First-principles data

Formula	Symmetry	Case	Functional	Calculated Kane energy at the minimum direct band gap [eV]
Ca2Hf3O8	C2/m	gap: HSE06, wavelength: 589, thickness: 500	DFT (r2SCAN)	0.03